Calculated properties

Crystal & Symmetry & Theory & Result \\
\hline
TiMoS3 & P21/m & DFT-r2SCAN & unit cell volume (10 atoms) 169.8 Å³ \\
KMn3CuP3 & Pmmn & DFT-r2SCAN & cell volume V (16 atoms) 300.0 Å³ \\
trigonal In₅Ga₃Te₂Se₂S₄ & P3m1 & PBE+D3(BJ) & volume of the unit cell 434.6 Å³; number of atoms in the cell 16 \\
orthorhombic BaLaAuS₃ & Pnma & DFT-r2SCAN & unit cell volume 729.1 Å³; number of atoms in the cell 24; volume per atom 30.38 Å³ \\